DFT results

Compound; Space group; System; Theory; Remark; Result; observed
HfZr2PtSe8; P2/m; As atom occupying a Se lattice site (As_Se) (next to 2 Pt and 1 Zr), 1 in every 16 substituted; B3PW91; doubtful: a hybrid seldom loses a moment, so this one has probably kept a false state from its start; "computed widest gap near the Fermi level 0.724 eV; computed gap between filled and empty levels 0.000 eV; net spin moment of the cell 0.000 μB; largest spin moment on one atom 0.000 μB"; -
Mg2HgZnS4; P3m1; -; HISS; -; "computed widest gap near the Fermi level 2.574 eV; computed gap between filled and empty levels 2.574 eV"; -
AgCd2GaTe4; I-42m; In atom occupying a Ga lattice site (In_Ga), 1 in every 4 substituted; HSE; -; "computed widest gap near the Fermi level 1.307 eV; computed gap between filled and empty levels 1.307 eV"; -
Li4OsH6; R-3c; Co atom occupying an Os lattice site (Co_Os), 1 in every 4 substituted; GGA-PBEsol; -; "computed widest gap near the Fermi level 1.954 eV; computed gap between filled and empty levels 0.000 eV"; -
RaAlO6I; P312; -; HSE; -; "computed widest gap near the Fermi level 4.519 eV; computed gap between filled and empty levels 4.519 eV"; -
AgCl; R3m; -; r2SCAN+rVV10; -; "computed widest gap near the Fermi level 1.511 eV; computed gap between filled and empty levels 1.511 eV"; AgCl (Fm-3m): band gap = 3.28 eV
GaSe; -; 2D form; mBEEF; -; "computed widest gap near the Fermi level 2.339 eV; computed gap between filled and empty levels 2.339 eV"; -
KAuCdS2; P2/c; -; HISS; -; "computed widest gap near the Fermi level 3.353 eV; computed gap between filled and empty levels 3.353 eV"; -